Formula	Symmetry	Method	Remark	Result
Sr2CdAs2	Cmc21	DFT-r2SCAN	-	volume of the unit cell (Z = 4) 580.0 Å³; volume per atom 29.00 Å³
Nb-Bi compound Nb$_5$Bi	Cmmm, orthorhombic	DFT-r2SCAN	-	unit-cell volume (12 atoms) 228.2 Å³
ScPb2TaO6	Pmm2	DFT-r2SCAN	-	conventional cell volume 138.2 Å³; number of atoms in the cell 10
Ag-Cu compound Ag$_3$Cu$_2$	C2/m, monoclinic	PET-OMAD-S (machine-learned potential)	-	unit cell volume 145.8 Å³; number of formula units Z 2
Ge4Se3Te	R3m	DFT-r2SCAN	-	volume of the conventional unit cell (hexagonal axes) 661.0 Å³; number of formula units Z 3; volume per atom 27.54 Å³
L12 Zn$_3$Mn	Pm$\bar{3}$m, cubic	DFT-r2SCAN	-	unit cell volume 55.28 Å³; number of formula units Z 1; volume per atom 13.82 Å³
aluminum gallium phosphide (AlGaP$_2$)	P3m1, trigonal	DFT-PBEsol	-	volume of the unit cell 81.19 Å³; number of formula units Z 1; volume per atom 20.30 Å³
iron bismuth oxide (FeBiO$_3$)	R3c, rhombohedral	DFT-PBEsol	not the ground state	conventional cell volume (hexagonal axes, 30 atoms) 345.4 Å³; volume per atom 11.51 Å³
TlAl$_2$Ir$_3$Mn$_3$Ta$_3$	Imm2, orthorhombic	HISS	-	volume of the unit cell (Z = 2) 348.4 Å³
chalcopyrite InCuSe$_2$	I$\bar{4}$2d, tetragonal	SevenNet-l3i5 (machine-learned potential)	-	volume of the conventional unit cell 406.3 Å³; number of atoms in the cell 16; volume per atom 25.39 Å³
SrSc2In3	P4/mmm	MACE-MPA-0 (machine-learned potential)	-	volume of the conventional unit cell 155.4 Å³; number of formula units Z 1; volume per atom 25.89 Å³
Ga$_3$InP$_3$As	R3m, rhombohedral	MACE-MPA-0 (machine-learned potential)	-	volume of the unit cell (hexagonal axes, 24 atoms) 551.0 Å³
gamma′-PdFe$_3$N	-	DFT-PBE	-	conventional cell volume 57.25 Å³; number of formula units Z 1
Au4AgSn	Cmmm	SG4	-	unit cell volume (12 atoms) 214.4 Å³; volume per atom 17.87 Å³
Fr2CuAgO4	Amm2	DFT-PBEsol	-	unit cell volume (Z = 2) 378.4 Å³; volume per atom 23.65 Å³
sodium silver carbide (NaAgC$_2$)	P$\bar{6}$m2, hexagonal	DFT-PBEsol	-	cell volume V (4 atoms) 87.21 Å³